Simulation summary

Pd5Pt4Si4 [I4/m] by r²SCAN → Drude plasma frequency 3.86 eV, square root of the mean-square Fermi velocity 6.22 ×10⁵ m/s, ρ_0λ product 21.7 ×10⁻¹⁶ Ω m², minimum plasma frequency 3.28 eV, highest plasma frequency ω_p in any direction 4.82 eV, electrical resistivity times electron mean free path (ρ·λ) for transport along the best axis 14.9 ×10⁻¹⁶ Ω m²
barium tin carbide (Ba₄SnC₃) [C2/m] by HSE → theoretical bandgap 0.58 eV
calcium aluminum telluride (CaAl₂Te₄) [P4/nbm], (100) slab, 4.0-Å-thick slab by HSE → ⟨d_NN⟩ 2.725 Å, film thickness measured between the outermost atomic centers 2.650 Å, shortest nearest-neighbor distance 2.628 Å
YTiSbO₆ [P312] by r²SCAN → strongest IR peak position 294 cm-1, intensity of the strongest IR band 2765 km/mol, total IR intensity 9882 km/mol, highest infrared-active longitudinal optical mode frequency 731 cm-1
intermetallic AcPd₃Au₂ [P6/mmm] by r²SCAN → width of the energy range where the principal components of Re ε differ in sign 0.00 eV, interband ε_2 averaged over 800–2500 nm 26
cobalt iridium sulfide (Co₈IrS₈) [Fm3̄m] by r²SCAN → shear modulus of elasticity 78.7 GPa, tensile modulus 195 GPa, Poisson's ratio 0.24, ρ_calc 6.46 g/cc, bulk modulus (K) 125 GPa
MgBe₄TeSe₄ [Cc] by r²SCAN+rVV10 → ρ_calc 4.24 g/cc, energy above the convex hull of competing phases 45 meV/atom, atomisation energy per atom 3.98 eV per atom
jeppeite (K₂Ti₆O₁₃), at the r²SCAN equilibrium geometry by an optimally tuned hybrid → theoretical bandgap 4.81 eV [expt.: band gap = 3.5 eV (powder)]
tungsten ruthenium nickel silicide (WRuNiSi₃) [R3m], (112̄0) slab, 5.8-Å-thick slab by r²SCAN → density of electronic states g(E) within roughly 0.2 eV on either side of the Fermi level 0.595 states/eV per atom
Si₃Cl₈ [F4̄3c] by r²SCAN+rVV10 → ΔE(VB1–VB2) 0.00 eV
ordered Cd₀.₂Zn₀.₈O [I4̄m2] by r²SCAN → theoretical bandgap 0.72 eV
Hf2Ta3VC6 [P3m1] by GGA-PBEsol → softest optical mode frequency at q = 0 (negative if unstable) 79.80 cm-1